Calculated properties

Ca3MgCdO5 (space group P3m1) | r2SCAN | net moment 0.00 μB/formula unit
LiNiNbO4 (space group P4322, no. 95) | PBE+U | total magnetic moment 2.00 μB per formula unit
Ta2CN (space group P4/mmm, no. 123) | r2SCAN | magnetic moment per formula unit 0.00 μB
Bi2HgSe2Br4 (space group C2/m) | r2SCAN | magnetic moment 0.00 μB/formula unit
Li2UN2 (space group P-3m1, no. 164) | PBEsol (remark: other calculations of this phase find no net moment) | magnetic moment 1.69 μB/formula unit
Sc5AsSe4 (space group Immm, no. 71) | r2SCAN | magnetic moment per formula unit 0.00 μB
KMnBr3 (space group Pnma, no. 62) | r²SCAN+U+rVV10 | total spin moment per formula unit 0.00 μB
Zr3VSe8 (space group R-3m) | rVV10 (remark: another spin order may be lower) | total spin moment 1.12 μB per formula unit
K2MgZnP2 (space group Pmmn, no. 59) | HSE06 | total spin moment per formula unit 0.00 μB
K2PaCl4F2 (space group C2/m, no. 12) | r²SCAN+rVV10 | total spin moment 1.00 μB/formula unit
Fe3RhPt2 (space group P4/mmm, no. 123) | r2SCAN | magnetic moment 0.00 μB per formula unit
CsCuSc2O4 (space group P-6m2, no. 187) | r²SCAN+rVV10 | total spin moment per formula unit 0.00 μB